Simulation summary

MgGa₂Se₄ (magnesium gallium selenide) in I-42m, #121 by r2SCAN+rVV10 → C11 66.7 GPa, C12 50.1 GPa, C13 28.2 GPa, C33 54.9 GPa, C44 23.8 GPa, C66 46.1 GPa
BiPd₈P₂ in C2/m, #12 by r2SCAN meta-GGA → C11 228 GPa, C12 109 GPa, C13 130 GPa, C22 234 GPa, C23 125 GPa, C33 184 GPa
Ni8Ge2Si in Immm by r2SCAN meta-GGA → C44 113 GPa, C55 97.7 GPa, C66 115 GPa
CaB₃O₆H in Pna2₁, #33 by r2SCAN meta-GGA → C11 197 GPa, C12 80.1 GPa, C13 61.4 GPa, C22 155 GPa, C23 62.4 GPa, C33 192 GPa
InGe6Te8 in R-3 by r2SCAN+rVV10 → C15 1.5 GPa
C₁₄H₁₈N₁₂NiO₈ in P-1, #2 by r2SCAN+rVV10 → C11 25.4 GPa, C12 19.3 GPa, C13 13.6 GPa, C22 38.8 GPa, C23 5.2 GPa, C33 23.9 GPa
Mo₂V₆Ti in C2/m, #12 by r2SCAN meta-GGA → C46 -8.4 GPa
K₂RbCsOI₂ in I4mm, #107 by r2SCAN+rVV10 → C11 32.0 GPa, C12 12.7 GPa, C13 5.9 GPa, C33 30.2 GPa, C44 1.0 GPa, C66 15.5 GPa
LaMgB₅O₁₀ (lanthanum magnesium pentaborate) in P2₁/c, #14 by r2SCAN meta-GGA → C11 229 GPa, C12 102 GPa, C13 130 GPa, C22 272 GPa, C23 102 GPa, C33 243 GPa
Ca2ScTaN4 in P2/m by r2SCAN meta-GGA → C46 3.0 GPa
SnSr₂SeS₃ in Ama2, #40 by r2SCAN+rVV10 → C11 52.9 GPa, C12 24.0 GPa, C13 32.2 GPa, C22 47.0 GPa, C23 12.6 GPa, C33 76.6 GPa
TaTiSi in Fddd, #70 by r2SCAN meta-GGA → C11 388 GPa, C12 81.5 GPa, C13 119 GPa, C22 381 GPa, C23 102 GPa, C33 333 GPa